crystal	symmetry	method	result
GaBiO3	R-3	r2SCAN+rVV10	unit cell volume (hexagonal axes, Z = 6) 435.3 Å³; volume per atom 14.51 Å³
AlAuSr	P213	DFT (r2SCAN)	unit cell volume (12 atoms) 318.1 Å³; volume per atom 26.51 Å³
AuLiBr4	C2/c	HSE06+D3	unit cell volume 618.7 Å³; number of formula units Z 4; volume per atom 25.78 Å³
Al2Zr3	P42/mnm	DFT (PBEsol)	unit cell volume (20 atoms) 398.6 Å³
Ti3Mn2LiO8	R-3m	DFT (r2SCAN)	unit cell volume (hexagonal axes) 456.5 Å³; number of formula units Z 3
MoP	P-6m2	DFT (PBE)	unit cell volume 29.07 Å³; number of formula units Z 1; volume per atom 14.54 Å³
HgZn4S5	I-4m2	DFT (LDA)	unit cell volume 400.4 Å³; number of formula units Z 2
Mg3NTe2	P-3m1	r2SCAN+rVV10	unit cell volume 116.0 Å³; number of atoms in the cell 6
IrFe3Ba2As4	C222	DFT (PBEsol)	unit cell volume (Z = 2) 387.4 Å³; volume per atom 19.37 Å³
chalcopyrite CuGaTe2	I-42d	DFT (LDA)	unit cell volume (16 atoms) 414.7 Å³
Tl4Cu11Sn3O18	C2/m	r2SCAN+U+rVV10	unit cell volume (72 atoms) 1041 Å³
RhCrTaTi	F-43m	DFT (r2SCAN)	unit cell volume (Z = 4) 235.0 Å³
ZnS	P42/mnm	hybrid DFT (HSE06)	unit cell volume 167.9 Å³; number of formula units Z 4
Mo4Ti3C7	R3	DFT (r2SCAN)	unit cell volume (hexagonal axes) 428.0 Å³; number of formula units Z 3; volume per atom 10.19 Å³
GaNb3N	Cmcm	hybrid DFT (HSE06)	unit cell volume (20 atoms) 286.7 Å³
Pt3La	Pm-3m	DFT (r2SCAN)	unit cell volume (4 atoms) 74.88 Å³; volume per atom 18.72 Å³
Au2MgSrGe2	P-3m1	r2SCAN+SOC	unit cell volume 126.2 Å³; number of formula units Z 1
SnIn26MoP26	F-43m	r2SCAN+rVV10	unit cell volume 5581 Å³; number of atoms in the cell 216; volume per atom 25.84 Å³
Zn2Ag4Ge	Cmmm	hybrid DFT (HSE06)	unit cell volume 247.8 Å³; number of formula units Z 2; volume per atom 17.70 Å³
GaMg2AgS4	Pmn21	DFT (PBEsol)	unit cell volume 348.2 Å³; number of atoms in the cell 16
VAuBe4	P-3m1	DFT (r2SCAN)	unit cell volume (Z = 2) 123.0 Å³; volume per atom 10.25 Å³
WCa3O6	P21/c	hybrid DFT (HSE06)	unit cell volume 257.1 Å³; number of formula units Z 2
AlZn2YSi	Imm2	optB86b-vdW	unit cell volume (10 atoms) 175.7 Å³; volume per atom 17.57 Å³
Nb3Cs2O5Cl7	C2/c	r2SCAN+rVV10	unit cell volume 1593 Å³; number of atoms in the cell 68